First-principles data

* barium cobalt fluoride Ba4Co6F19 [C2, monoclinic]: r2SCAN+U electron density-of-states effective mass 30 m_e, effective conduction band density of states (300 K) 4.2e+21 cm⁻³, spacing of the two lowest conduction bands in the spin channel of the CBM 0.01 eV, exchange splitting between the conduction band minima of the two spin channels 0.02 eV, effective hole mass for density of states calculations 18 m_e, effective valence band density of states (300 K) 2e+21 cm⁻³
* Imma BaPbO3(110) on I41/amd CaCrO4(110): r2SCAN+rVV10 with HSE06 band edges ΔEv (film relative to the substrate) 1.59 eV, ΔEc (film relative to the substrate) -1.45 eV
* zinc nickel oxide Zn2Ni3O8 [C2/m, monoclinic]: AMSET without the carriers' screening of phonons (r2SCAN's bands fitted to HSE06's, with spin-orbit coupling) AMSET-calculated electron mobility μe at 900 K 3 cm²/(V s), (S²σ)_max (n-type, T = 900 K, AMSET) 13.5 μW/(cm K²), S (AMSET, ne = 10¹⁹ cm⁻³, T = 900 K) -584 uV/K, peak dimensionless figure of merit for electron carriers at 900 K with an assumed phonon thermal conductivity κph 0.89, μe (AMSET, 900 K, second-best axis) 3 cm²/(V s), intrinsic electron–polar-phonon scattering rate at 900 K 244.6 per ps
* V-Ni-Al compound VNi2Al3 [P4/mmm, tetragonal], Va_{Al}× center (14-fold site), 24-atom host supercell: vdW-DF2 DOS near EF (about ±0.4 eV) 0.615 states/eV per atom
* titanium platinum phosphide TiPtP [Pnma, orthorhombic]: r2SCAN plasma frequency 1.05 eV, r.m.s. Fermi speed 1.78 ×10⁵ m/s, product of resistivity and mean free path 87.7 ×10⁻¹⁶ Ω m², minimum plasma frequency 0.77 eV, Drude plasma energy (maximum over directions) 1.31 eV, ρ × λ (best axis) 61.2 ×10⁻¹⁶ Ω m²
* alpha-ThSi2-type LaSi2 [I41/amd]: r2SCAN elastic stiffness constant C11 122 GPa, elastic stiffness constant C12 43.4 GPa, elastic stiffness constant C13 64.7 GPa, elastic stiffness constant C33 162 GPa, elastic stiffness constant C44 45.0 GPa, elastic stiffness constant C66 44.1 GPa
* Sr2RuH6 [Fm-3m]: PBEsol GH 33.43 GPa, VRH Young's modulus 82.75 GPa, elastic modulus C11 107.3 GPa, elastic modulus C12 25.21 GPa, elastic modulus C44 29.12 GPa
* Cmc21 Rb2S3(010) on Cmc21 Ca3Ti2O7(100): r2SCAN+rVV10 work of separation (WoS) 0.49 J/m2, minimum atom–atom distance between film and substrate 2.70 Å, interface dipole potential step ΔV -0.69 eV
* strontium magnesium bismuth antimonide Sr2MgBiSb [Cmc2_1, orthorhombic], temperature: 600 K: r2SCAN+rVV10 lattice thermal conductivity κL in the a direction 1.2 W/(m·K), lattice thermal conductivity along the b axis 0.73 W/(m·K), lattice thermal conductivity along [001] 0.84 W/(m·K)
* half-Heusler MgCuBi [F-43m]: PBEsol + spin-orbit coupling phonon energy at 50% accumulation of the 77 K electrical resistivity 8.6 meV
* Cs-Ag-Pb compound Cs3AgPb4 [Pmmn, orthorhombic]: r2SCAN occupation n_5p per Cs atom 6.0, occupied Cs 5p band center relative to the valence band maximum -9.92 eV, occupation n_4d per Ag atom 9.9, occupied Ag 4d band center relative to the valence band maximum -4.29 eV, occupation n_6s per Pb atom 1.7, occupied Pb 6s band center relative to the valence band maximum -7.82 eV
* Fe-Ir compound FeIr [R-3m, rhombohedral]: r2SCAN + spin-orbit coupling Fe orbital magnetic moment (spin quantization axis along c) 0.088 μB